C$_{18}$H$_{20}$CuN$_{6}$O$_{14}$ [No. 2]
functional: r2SCAN+rVV10 shifted to the HSE06 gap
index of refraction at 589 nm along a principal axis tilted 38° from b: 1.54
principal refractive index at 589 nm (44° from a): 1.94
principal refractive index at 589 nm (axis inclined 43° to c): 2.25

NiU3O10 [P-1]
functional: r2SCAN+U shifted to the HSE06 gap
principal refractive index at 589 nm (49° from a): 2.16
index of refraction at 589 nm along a principal axis tilted 40° from b: 2.22
principal refractive index at 589 nm (axis inclined 27° to c): 2.32

La$_{2}$O$_{3}$ [No. 167]
functional: r2SCAN shifted to the HSE06 gap
n$_{o}$(589 nm): 2.04
refractive index at 589 nm for light polarized along c: 2.01
experimental value: La2O3 (P-3m1): refractive index 2.03 (at 589 nm, only one index listed); La2O3 (phase not stated): refractive index 1.88 (at 525 nm, approximate, for 500-550 nm)

SrY2Se4 [Pnma]
functional: r2SCAN+rVV10 shifted to the HSE06 gap
refractive index along the a axis at 589 nm: 2.62
n (E ∥ b, λ = 589 nm): 2.69
refractive index at 589 nm for light polarized along c: 2.68

TlMnScS3 [Cmcm]
functional: r2SCAN shifted to the HSE06 gap
refractive index along the a axis at 589 nm: 2.87
n (E ∥ b, λ = 589 nm): 2.72
refractive index at 589 nm for light polarized along c: 2.91

AgAs2Br [P3m1]
functional: r2SCAN+rVV10 shifted to the HSE06 gap
n$_{o}$(589 nm): 3.80
refractive index at 589 nm for light polarized along c: 3.31

C10H12FeN6O2PdS4 [P-1]
functional: r2SCAN+rVV10 shifted to the HSE06 gap
principal refractive index at 589 nm (axis inclined 3° to c): 0.05
principal refractive index at 589 nm (53° from a): 0.69
index of refraction at 589 nm along a principal axis tilted 33° from b: 1.77

Fe$_{3}$Ca$_{3}$N$_{5}$ [No. 2]
functional: r2SCAN shifted to the HSE06 gap
index of refraction at 589 nm along a principal axis tilted 41° from b: 3.21
index of refraction at 589 nm along a principal axis tilted 49° from b: 3.32
principal refractive index at 589 nm (axis inclined 30° to c): 3.66

CdCu$_{2}$SrF$_{8}$ [No. 82]
functional: r2SCAN shifted to the HSE06 gap
n$_{o}$(589 nm): 1.54
refractive index at 589 nm for light polarized along c: 1.49

InSc$_{2}$Na$_{3}$S$_{6}$ [No. 12]
functional: r2SCAN shifted to the HSE06 gap
refractive index at 589 nm normal to the ab plane: 2.34
n (E ∥ b, λ = 589 nm): 2.56
refractive index along the a axis at 589 nm: 2.56

C$_{14}$H$_{7}$N$_{4}$O$_{12}$Rb [No. 2]
functional: r2SCAN+rVV10 shifted to the HSE06 gap
index of refraction at 589 nm along a principal axis tilted 36° from b: 1.59
principal refractive index at 589 nm (axis inclined 14° to c): 1.87
principal refractive index at 589 nm (54° from a): 1.99

CaSbO$_{2}$I [No. 63]
functional: r2SCAN shifted to the HSE06 gap
refractive index along the a axis at 589 nm: 2.31
n (E ∥ b, λ = 589 nm): 2.20
refractive index at 589 nm for light polarized along c: 2.30